r²SCAN+D4 run on sperrylite (platinum diarsenide) finished: elastic constant C33 = 341 GPa, elastic constant C44 = 82.3 GPa, elastic constant C66 = 82.3 GPa
r²SCAN run on NiAlSi in F-43m finished: shear modulus = 70 GPa, Young's modulus = 181 GPa
r²SCAN run on V6CrSn in Pm-3 finished: states at the Fermi level per eV per atom of its element (V 3d) = 0.52, states at the Fermi level per eV per atom of its element (Cr 3d) = 0.28, states at the Fermi level per eV per atom of its element (Sn 5s) = 0.009, states at the Fermi level per eV per atom of its element (Sn 5p) = 0.062
vdW-DF-C09 run on MgPd4Zn2Ga in P4/mmm finished: density of states within about 0.4 eV of the Fermi level = 0.312 states/eV per atom
r²SCAN run on Cd2OS in I-42d, 300 K finished: lattice thermal conductivity (a) = 5.4 W/(m K), lattice thermal conductivity (b) = 5.4 W/(m K), lattice thermal conductivity (c) = 4.9 W/(m K)
MACE-MPA-0 (machine-learned potential) run on Pb5SSe2Te2 in Imm2 (remark: without LO-TO splitting) finished: highest zone-center phonon = 201 cm⁻¹
r²SCAN run on InRuO4 in I41md finished: volume = 11.8 Å³ per atom
HSE06, on the structure from r²SCAN+U run on CaCoTi2O6 in R3 finished: electronic permittivity = 4.96
r²SCAN run on VAu8 in I4/mmm finished: log moment slope with log volume = 0.18, hydrostatic bulk modulus = 145 GPa
r²SCAN run on MgZrRh in P4/nmm finished: states at the Fermi level = 0.49 per eV per atom
HSE run on TlInP2S7 in C2 finished: calculated least direct gap = 3.06 eV, calculated band gap with spin-orbit coupling = 2.85 eV, calculated least direct gap with spin-orbit coupling = 3.02 eV
r²SCAN + spin-orbit coupling run on CdSiAsP in I212121, holes finished: highest power factor over relaxation time (300 K) = 20 ×10¹⁰ W/(m K² s), highest power factor over relaxation time (600 K) = 49 ×10¹⁰ W/(m K² s), highest power factor over relaxation time (900 K) = 67 ×10¹⁰ W/(m K² s)
r²SCAN run on La2Pt4InGe3 in P-4m2 finished: plasma frequency = 4.20 eV, rms Fermi velocity = 5.12 ×10⁵ m/s, resistivity times mean free path = 15.3 ×10⁻¹⁶ Ω m², lowest plasma frequency = 2.61 eV, highest plasma frequency = 4.80 eV, resistivity times mean free path along best axis = 11.7 ×10⁻¹⁶ Ω m²
r²SCAN+rVV10 with HSE06 band edges run on actinium chloride in P63/m, O dopant on a Cl site finished: unpaired electrons (charge +2) = 1, unpaired electrons (charge +1) = 0.00, unpaired electrons (charge 0) = 1, unpaired electrons (charge -1) = 0.00
r²SCAN+rVV10 run on BaHfSe3 in P-1 finished: distance to the next valence band = 0.01 eV
r²SCAN + spin-orbit coupling run on Cs4PbMg3F12 in R-3m finished: valence spin splitting = 0.00 meV, valence spin splitting coefficient α = 0.00 eV Å, conduction spin splitting = 0.00 meV, conduction spin splitting coefficient α = 0.00 eV Å
PBEsol+D3(BJ) run on MgSnSeO6 in P312 finished: volume = 11.2 Å³ per atom
r²SCAN run on Pd3Sn in Fm-3m finished: density of states within about 0.2 eV of the Fermi level = 0.401 states/eV per atom, mean Fermi velocity = 8.818 10⁵ m/s
r²SCAN run on Sc4TiNi5 in P4/mmm finished: shear modulus = 47.4 GPa, Young's modulus = 126 GPa, Poisson ratio = 0.33, density = 5.71 g/cm³, hydrostatic bulk modulus = 125 GPa, universal anisotropy index = 0.03
GGA-PBEsol run on Pd3Se2 in R32, at a pressure of 10 GPa finished: lowest optical phonon at the zone centre (negative if imaginary) = 133.5 cm⁻¹
r²SCAN+rVV10 run on Hg3ZnS4 in P-43m finished: rms displacement along one axis at 0 K (Hg) = 0.048 Å, rms displacement along one axis at 0 K (Zn) = 0.050 Å, rms displacement along one axis at 0 K (S) = 0.053 Å
HSE run on In2AlN3 in Cmc21, (310) surface plane, top layer N, then In, from the bulk band edges finished: surface electron affinity = 3.99 eV
r²SCAN+U run on SrZnCr(PO4)2 in P-1 finished: field gradient Vzz (Sr) = -7.02 ×10²¹ V/m², field gradient's asymmetry (Sr) = 0.81, quadrupole coupling size (Sr) = 51.7 MHz, highest NQR line (Sr) = 8.14 MHz, field gradient Vzz (Zn) = -6.51 ×10²¹ V/m², field gradient's asymmetry (Zn) = 0.28
r²SCAN + spin-orbit coupling run on Sr2Bi3 in Pnna, electrons in the conduction band (remark: The undoped crystal's own electrons and holes change the coefficient by 10 μV/K or more up to 10²¹ per cm³ at 300 K, up to 10²¹ at 600 K and up to 10²¹ at 900 K, and the second set's often at heavier doping and lower temperature too. Those values hang on the overlap, and on giving electrons and holes the same relaxation time. r2SCAN can close a real gap. HSE06 gives these bands no gap) finished: Seebeck coefficient at 900 K (doping 1e+18 per cm³) = -18 μV/K, Seebeck coefficient at 900 K (doping 1e+19 per cm³) = -18 μV/K, Seebeck coefficient at 900 K (doping 1e+20 per cm³) = -18 μV/K, Seebeck coefficient at 900 K (doping 1e+21 per cm³) = -11 μV/K